Formula  Space group  System  Functional  Remark  Result  lab value
TaCoNiZn  F-43m, cubic  -  r2SCAN meta-GGA  -  R at λ = 450 nm 43 %; R at λ = 550 nm 52 %; R at λ = 633 nm 60 %; R at λ = 650 nm 60 %  -
V3InO6  R3, rhombohedral  -  SOGGA  -  D(E) averaged from about 0.2 eV below to about 0.2 eV above E_F 0.647 states/eV per atom; spin polarisation in the vicinity of the Fermi level 99.98 %; maximum local spin moment 1.884 Bohr magnetons  -
KCaCoH6  F-43m  -  DFT (PBEsol)  -  average volume per atom 10.6 Å³ per atom  -
C4H13Na5O16P2  C2/c, monoclinic  -  r²SCAN+rVV10  -  conduction-band density-of-states effective mass 3.9 m0; conduction-band effective DOS at 300 K 1.9e+20 cm⁻³; ΔE to next CB 0.00 eV; effective mass of holes 45 m0; hole DOS effective mass 19 m0; valence-band effective DOS at 300 K 2.1e+21 cm⁻³  -
MoP–Ga2AsSb (001) interface  -  -  r²SCAN with HSE06 band edges  this method failed its lab check  φ_Bn 0.28 eV; φ_Bp 0.13 eV  -
InAlN2  Pna2_1, orthorhombic  -  HSEsol  -  computed minimum direct energy gap 2.770 eV  Al0.5In0.5N (alloy, wurtzite, P63mc): optical gap 2.56 eV (film, sputtered on sapphire, degenerate n-type 10^20-10^21 cm-3, Burstein-Moss shifted)
ThMo2Si2C  P4/mmm  (103) surface  r2SCAN meta-GGA  -  work function Φ 3.62 eV  -
Mg3Ti9O20  P1, triclinic  -  r²SCAN+U shifted to the HSE06 gap  -  RI at 589 nm (vibration direction 44° from a) 1.82; index of refraction at 589 nm almost perpendicular to the ab-plane 2.00; real part of the refractive index at 589 nm with the electric field 24° off the b axis 2.12  -
CaMgSi (calcium magnesium silicide)  Pnma, orthorhombic  (101) surface, CaSi termination above Ca, from the bulk band edges  r2SCAN meta-GGA  -  surface ionization potential (IP) 2.86 eV  -
Ni15Ge4Si  P4/mmm, tetragonal  -  r2SCAN meta-GGA  -  g(E_F) 0.47 per eV per atom  -
Ni2VTeSe2  P2_1/m, monoclinic  -  r²SCAN+rVV10  -  g(E_F) 0.44 per eV per atom  -
Hg5SeTe4  R3m, rhombohedral  -  r²SCAN+D3(BJ)-ATM  -  E_form -0.18 eV/atom  -